{"compound": "alpha-vanadia", "space_group": "Pmmn", "system": "uniaxial strain ∥ [010]: +4.5%, transverse dimensions constant", "method": "DFT (r2SCAN)", "average nearest-neighbor distance ⟨dNN⟩ [Å]": 1.693, "shortest V–neighbor distance in the first coordination shell [Å]": 1.573, "maximum first-shell bond length around vanadium [Å]": 2.115}
{"compound": "(1 0 0)-oriented In2Ga3PAs4 surface", "space_group": "Imm2", "system": "8.2 Å thin film", "method": "hybrid DFT (HSE06)", "average nearest-neighbor distance ⟨dNN⟩ [Å]": 2.446, "film thickness (nucleus to nucleus) [Å]": 6.665, "minimum atomic pair distance r_min [Å]": 2.339}
{"compound": "Nb4GaSi", "space_group": "I422", "system": "on the lattice of Zr4GaSi", "method": "DFT (r2SCAN)", "average nearest-neighbor distance ⟨dNN⟩ [Å]": 2.783, "average distance from the Nb site to its 15 nearest neighbors [Å]": 3.242}
{"compound": "Ge3S4Te2", "space_group": "P-3m1", "system": "fixed Hf3S4Te2 cell", "method": "rVV10", "average nearest-neighbor distance ⟨dNN⟩ [Å]": 2.693, "average distance from the Ge site to the atoms in its nearest-neighbour shell [Å]": 2.554}
{"compound": "ZrAu4", "space_group": "I4/m", "system": "+2% biaxial strain in the (001) plane, other dimensions held", "method": "DFT (r2SCAN)", "average nearest-neighbor distance ⟨dNN⟩ [Å]": 2.904, "shortest Au–neighbor distance in the first coordination shell [Å]": 2.893, "maximum first-shell bond length around gold [Å]": 3.122}
{"compound": "Ti3Mn2Pd", "space_group": "P4/mmm", "system": "fixed Hf3Mn2Pd cell", "method": "DFT (r2SCAN)", "average nearest-neighbor distance ⟨dNN⟩ [Å]": 2.702, "average distance from the Ti site to the atoms in its nearest-neighbour shell [Å]": 2.915}
{"compound": "MnRh2Ga", "space_group": "Fm-3m", "system": "uniaxial strain ∥ [001]: +1.5%, transverse dimensions constant", "method": "DFT (r2SCAN)", "average nearest-neighbor distance ⟨dNN⟩ [Å]": 2.620, "shortest Mn–neighbor distance in the first coordination shell [Å]": 2.620, "maximum first-shell bond length around manganese [Å]": 2.620}
{"compound": "Cu2GeS3", "space_group": "Imm2", "system": "(100) surface, 9.4 Å film", "method": "DFT (r2SCAN)", "average nearest-neighbor distance ⟨dNN⟩ [Å]": 2.222, "film thickness (nucleus to nucleus) [Å]": 8.111, "minimum atomic pair distance r_min [Å]": 2.170}
{"compound": "(0001)-oriented Mn3Sn surface", "space_group": "P63/mmc", "system": "8.5 Å thin film", "method": "DFT (PBEsol)", "average nearest-neighbor distance ⟨dNN⟩ [Å]": 2.522, "film thickness (nucleus to nucleus) [Å]": 6.942, "minimum atomic pair distance r_min [Å]": 2.434}
{"compound": "SnTe", "space_group": "Pnma", "system": "+3.6% shear strain between [010] and [001]", "method": "r²SCAN+rVV10", "average nearest-neighbor distance ⟨dNN⟩ [Å]": 2.952, "shortest Sn–neighbor distance in the first coordination shell [Å]": 2.952, "maximum first-shell bond length around tin [Å]": 2.988}
{"compound": "Pb3In2Zn2P4", "space_group": "P-3m1", "system": "on the lattice of Pb3Ag2Zn2P4", "method": "DFT (r2SCAN)", "average nearest-neighbor distance ⟨dNN⟩ [Å]": 2.653, "average distance from the In site to its 3 nearest neighbors [Å]": 2.672}
{"compound": "(1 0 0)-oriented SrPd2InSn surface", "space_group": "P4/nmm", "system": "7.0 Å thin film", "method": "DFT (PBEsol)", "average nearest-neighbor distance ⟨dNN⟩ [Å]": 2.749, "film thickness (nucleus to nucleus) [Å]": 4.951, "minimum atomic pair distance r_min [Å]": 2.542}
{"compound": "CaGeO3 (calcium metagermanate)", "space_group": "R-3", "system": "(11-20) surface plane, 7.7 Å thin film", "method": "DFT (r2SCAN)", "average nearest-neighbor distance ⟨dNN⟩ [Å]": 1.925, "film thickness (nucleus to nucleus) [Å]": 7.186, "minimum atomic pair distance r_min [Å]": 1.750}
{"compound": "SrMgCu2Ga2", "space_group": "P-3m1", "system": "on the lattice of SrMgAu2Ga2", "method": "DFT (r2SCAN)", "average nearest-neighbor distance ⟨dNN⟩ [Å]": 2.768, "average distance from the Cu site to its 7 nearest neighbors [Å]": 2.691}
{"compound": "BaSeI", "space_group": "Immm", "system": "fixed BaTeI cell", "method": "DFT (r2SCAN)", "average nearest-neighbor distance ⟨dNN⟩ [Å]": 3.143, "average distance from the Se site to the atoms in its nearest-neighbour shell [Å]": 2.398}
{"compound": "CsCaBr3 (caesium calcium bromide)", "space_group": "Cmcm", "system": "(1 0 0) surface plane, 8.6 Å thin film", "method": "DFT (r2SCAN)", "average nearest-neighbor distance ⟨dNN⟩ [Å]": 2.931, "film thickness (nucleus to nucleus) [Å]": 7.293, "minimum atomic pair distance r_min [Å]": 2.710}